Computed values

* La₂TiBiO₆ (P4/mmm): GGA-PBE (remark: another spin order may be lower) total magnetic moment per formula unit 0.61 μB
* Zr₃Cu₅ (P4/mmm): r²SCAN total magnetic moment per formula unit 0.00 μB
* Au₂PbP₂ (Cmcm): r2SCAN+rVV10 total magnetic moment per formula unit 0.00 μB
* TaTi₂MoP₄ (Pmm2): GGA-PBEsol (remark: another spin order may be lower) total magnetic moment per formula unit 0.60 μB
* Rh5Ir3AuBe (P4mm): r²SCAN total magnetic moment per formula unit 0.00 μB
* CsBO(OH)2 (P4bm): r²SCAN total magnetic moment per formula unit 0.00 μB
* NaCoCrSe3 (P21/m): r²SCAN total magnetic moment per formula unit 0.08 μB
* Sr2MnPtO6 (Fm-3m): GGA-PBE total magnetic moment per formula unit 3.81 μB
* Sr₅Sb₂O₂ (Ima2): r2SCAN0 total magnetic moment per formula unit 0.00 μB
* RbFeCrF₆ (C2): r2SCAN+U total magnetic moment per formula unit 7.00 μB
* Rh₂IrPt (P-6m2): r²SCAN total magnetic moment per formula unit 0.00 μB
* ScFe6Co6 (C2/m): GGA-PBE total magnetic moment per formula unit 25.45 μB
* W₃TeS₅ (Pm): r2SCAN+rVV10 total magnetic moment per formula unit 0.00 μB
* TlCu₂ZrF₈ (C2/m): r2SCAN+U total magnetic moment per formula unit 1.00 μB
* KPb₄S₅ (C2/m): r2SCAN+rVV10 total magnetic moment per formula unit 0.00 μB
* La2ThSc3Bi4Sb2 (C2/m): r²SCAN total magnetic moment per formula unit 0.00 μB
* Li₂Sr₃Ge₃ (Cmcm): r2SCAN+rVV10 total magnetic moment per formula unit 0.00 μB
* Mn₃Al (Fm-3m): r²SCAN (remark: the magnetic order is undecided) total magnetic moment per formula unit 3.8 μB
* MnPdNi₆ (P-6m2): GGA-PBEsol (remark: another spin order may be lower) total magnetic moment per formula unit 7.49 μB
* VPd₃ (Pm-3m): HSE (remark: other calculations of this phase find no net moment) total magnetic moment per formula unit 2.10 μB
* BaCo(SO₄)₂ (P-1): r2SCAN+U total magnetic moment per formula unit 0.00 μB
* MoCl₃ (molybdenum trichloride) (Pm-3m): r2SCAN+U+rVV10 total magnetic moment per formula unit 0.00 μB
* Cs₂MnPdBr₆ (Fm-3m): r2SCAN+U+rVV10 total magnetic moment per formula unit 3.0 μB
* Ba₂MnIF₅ (C2/m): r²SCAN total magnetic moment per formula unit 0.00 μB
* SrCaSn₂O₆ (Pmc2₁): HSE total magnetic moment per formula unit 0.00 μB
* Fe₆InSi (R-3m): r2SCAN+rVV10 (remark: another spin order may be lower) total magnetic moment per formula unit 14.99 μB
* UFe2P2 (P4/nmm): r²SCAN (remark: doubtful: the cell isn't fully relaxed; another spin order may be lower) total magnetic moment per formula unit 3.30 μB
* Cs4Y3USe8 (R-3m): r2SCAN+rVV10 total magnetic moment per formula unit 3.00 μB
* HoPdGa₂ (Cmcm): r²SCAN (remark: 4f moments left out) total magnetic moment per formula unit 0.00 μB
* Mn₂Fe₃Ga₃ (Cm): r²SCAN total magnetic moment per formula unit 0.00 μB
* VFeB₈ (P2/m): GGA-PBEsol total magnetic moment per formula unit 0.18 μB
* Ag₃SnGe₄P₆ (I-42m): r²SCAN total magnetic moment per formula unit 0.00 μB